r²SCAN with HSE06's opening predicts that amorphous SiO2/largely crystalline HfO2 with an oxide layer of 75% Nb and 25% Ge (remark: a learned potential made the glass) has a computed slab band gap of 4.210 eV.
r²SCAN with HSE06's opening predicts that the SrO_x-layered amorphous SiO2/largely crystalline HfO2 stack at a cation areal density of 10.9×10¹⁴ cm⁻² (remark: a learned potential made the glass; this method failed its lab check) has a computed slab band gap of 4.367 eV.
r²SCAN with HSE06's opening predicts that a-SiO2/largely crystalline HfO2 with a mixed GdO_x–CaO_x layer (75% Gd, 25% Ca) (remark: a learned potential made the glass; 4f levels left out) has a computed slab band gap of 4.931 eV.
r²SCAN with HSE06's opening predicts that a-SiO2/largely crystalline HfO2 with a mixed SrO_x–MgO_x layer (75% Sr, 25% Mg) (remark: a learned potential made the glass) has a computed slab band gap of 4.797 eV.